Calculated properties

HSE run on SiAsSe3 (R-3, No. 148) finished: calculated band-gap energy = 1.78 eV
HSE12s run on Mn2Fe3 intermetallic (Fmmm, No. 69), at 12 GPa (remark: doubtful: it relaxed to a cell whose proportions differ from the given one's by over 8%) finished: calculated band-gap energy = 0.00 eV